DFT results

Calculations on IrCu (R-3m) with r2SCAN yield a volume of the conventional unit cell (hexagonal axes) of 157.1 Å³, a number of formula units Z of 6 and a volume per atom of 13.09 Å³.

With r2SCAN, we obtain for BaO2 (Immm) a cell volume (Z = 2) of 109.8 Å³.

Calculations on I3F (Cmc21) with r2SCAN+D3(BJ) yield a unit cell volume (16 atoms) of 577.7 Å³.

With r2SCAN, we obtain for MgPt2Ge (Cmcm) a cell volume (16 atoms) of 257.6 Å³.

With HSE06, we obtain for BeZnSeTe (I-4m2) a conventional cell volume of 727.6 Å³ and a number of atoms in the cell of 32.

Calculations on CdIrF6 (R-3) with PBEsol yield a unit cell volume (hexagonal axes) of 339.1 Å³ and a number of atoms in the cell of 24.

With PBE+D3(BJ), we obtain for Ga2S2Se (P-3m1) a cell volume (5 atoms) of 112.4 Å³.

Calculations on α-WSnO4 with PET-OMAD-S+D3(BJ) (machine-learned potential) yield a volume of the conventional unit cell (24 atoms) of 316.5 Å³ and a volume per atom of 13.19 Å³.

Calculations on PbTiO4 (I41md) with r2SCAN yield a unit cell volume (Z = 4) of 291.6 Å³ and a volume per atom of 12.15 Å³.

Calculations on MnCu (P4/mmm) with r2SCAN yield a volume of the unit cell (2 atoms) of 26.64 Å³.

Calculations on SrSb3O7 (Pnma) with r2SCAN yield a cell volume (44 atoms) of 702.7 Å³ and a volume per atom of 15.97 Å³.

Calculations on body-centered cubic V with PBE yield a unit-cell volume of 26.90 Å³ and a number of atoms in the cell of 2.

Calculations on SnGeC14 (Amm2) with PBE yield a unit cell volume of 240.8 Å³, a number of atoms in the cell of 32 and a volume per atom of 7.524 Å³.

With GAM, we obtain for In3AlSbAs3 (R3m) a unit cell volume (hexagonal axes) of 742.1 Å³ and a number of atoms in the cell of 24.

Calculations on UFe2Si2 (I4/mmm) with r2SCAN (remark: doubtful) yield a unit-cell volume (10 atoms) of 145.4 Å³.

Calculations on Pd2InHf (Cmmm) with HSE06 yield a conventional cell volume of 145.6 Å³ and a number of formula units Z of 2.

Calculations on Sc2PdCu (P4/mmm) with r2SCAN+rVV10 yield a volume of the conventional unit cell of 69.31 Å³ and a number of formula units Z of 1.

Calculations on Li2Bi2SO3 (Imm2) with r2SCAN+D3(BJ) yield a volume of the unit cell of 299.4 Å³, a number of formula units Z of 2 and a volume per atom of 18.71 Å³.

With PBEsol, we obtain for Sr3In2As4 (C2/m) a conventional cell volume (18 atoms) of 529.1 Å³.

With PBE+D3(BJ), we obtain for FeNbS4 (P-6m2) a conventional cell volume of 102.6 Å³ and a number of atoms in the cell of 6.

With r2SCAN, we obtain for MnZn3Se4 (P-43m) a volume of the unit cell of 188.5 Å³ and a number of atoms in the cell of 8.

Calculations on CuAu-ordered AlGaAs2 with r2SCAN yield a volume of the unit cell (4 atoms) of 91.70 Å³.

Calculations on CsBaLa3Sb2TeSeS (R3m) with HSE06 yield a volume of the unit cell (hexagonal axes, Z = 3) of 1103 Å³.

With HSE06, we obtain for SrAuCuGe2 (I-4m2) a cell volume (Z = 2) of 201.3 Å³.

With r2SCAN, we obtain for Y3Mg3IrPd2 (P-62m) a cell volume V of 192.2 Å³ and a number of formula units Z of 1.

With r2SCAN, we obtain for BaAg2SnS4 (I222) a conventional cell volume (16 atoms) of 406.7 Å³.

With r2SCAN, we obtain for KYTi2O6 (C2/c) a volume of the conventional unit cell (Z = 4) of 609.2 Å³.

With r2SCAN, we obtain for LuNiGa4 (Cmcm) a volume of the unit cell of 391.2 Å³ and a number of atoms in the cell of 24.

Calculations on AgFeO(SeO3) (P21) with r2SCAN+U+rVV10 yield a unit cell volume of 196.8 Å³ and a number of formula units Z of 2.

Calculations on Hg2CdTeSe2 (Cmc21) with r2SCAN+rVV10 yield a cell volume (Z = 4) of 737.8 Å³ and a volume per atom of 30.74 Å³.

Calculations on LiGaSi2N4 (I-4) with HSE06 yield a unit cell volume (Z = 2) of 156.8 Å³.

With HSE06, we obtain for Zr4CN3 (Amm2) a cell volume V of 199.3 Å³ and a number of atoms in the cell of 16.